Calculated properties

TPSS gives α-CrSr$_{2}$O$_{4}$ (I4/mmm) (remark: other calculations of this phase find no net moment) a total magnetic moment of 2.00 μB/formula unit.

DFT-PBE gives Li$_{3}$Si (Cmmm) a net magnetic moment per formula unit of 0.00 μB.

DFT-PBEsol gives MnCo2Al3 (P4/mmm) (remark: other calculations of this phase find no net moment) a magnetic moment of 1.79 μB/formula unit.

PBEsol+SOC predicts that Ag$_{8}$Mo (I4/mmm) (remark: another spin order may be lower) has a total spin moment per formula unit of 3.42 μB.

DFT-PBE predicts that dolomite calcium magnesium dicarbonate (R$\bar{3}$) has a net moment of 0.00 μB/formula unit.

DFT-r2SCAN predicts that WTiO$_{5}$ (P2$_{1}$/c) has a magnetic moment per formula unit of 0.00 μB.

DFT-r2SCAN gives NiScSi$_{2}$ (Cmcm) a total spin moment of 0.00 μB/formula unit.

DFT-r2SCAN predicts that AuV$_{2}$ (C2/m) has a net magnetic moment per formula unit of 0.00 μB.

DFT-r2SCAN predicts that GaTi$_{2}$Sb$_{3}$ (P$\bar{4}$m2) has a magnetic moment of 0.00 μB/formula unit.

DFT-r2SCAN gives TlTbF4 (P3m1) (remark: 4f moments left out) a magnetic moment of 0.00 μB/formula unit.

DFT-HSE06 predicts that RbAg2NbO4 (I-42m) has a magnetic moment of 0.00 μB/formula unit.

DFT-r2SCAN gives TiLiN$_{3}$ (C2/m) a net moment of 0.00 μB/formula unit.

r2SCAN+rVV10 gives Mo$_{4}$YN$_{5}$ (P4/mmm) a total magnetic moment per formula unit of 0.00 μB.

r2SCAN+U+rVV10 gives SnNiRb$_{2}$Br$_{6}$ (Fm$\bar{3}$m) a magnetic moment of 0.00 μB per formula unit.

DFT-r2SCAN gives NpLi$_{3}$S$_{3}$ (R$\bar{3}$) a magnetic moment per formula unit of 0.00 μB.

DFT-r2SCAN predicts that BeSc$_{2}$Si$_{3}$ (P6/mmm) has a total magnetic moment per formula unit of 0.00 μB.